[HSE06 hybrid DFT] monoclinic hafnia, complex formed by substitutional Ti on the Hf site and H in an interstitial position: association energy for Fermi level at the host's own trapped hole's level (> 0 is attractive) = -0.01 eV, association energy for Fermi level in the middle of the gap (> 0 is attractive) = 0.19 eV, association energy for Fermi level at the conduction band minimum (> 0 is attractive) = -0.25 eV, association energy for neutral pair from neutral constituents (> 0 is attractive) = 2.30 eV